DFT results

SrBaSbI (R3m, #160), gap: HSE06, wavelength: 193, period: 100, width: 30, height: 150
functional: r2SCAN with the gap of HSE06, with independent particles
193 nm refractive index (RI) of the film: 1.55
k (film, λ = 193 nm): 1.30